## antifluorite diiridium phosphide
DFT-PBE results
unit cell volume (12 atoms): 174.7 Å³

## rhombohedral SrAg4As2 (R-3m)
DFT-HSE06 results
volume of the unit cell (hexagonal axes, 21 atoms): 445.2 Å³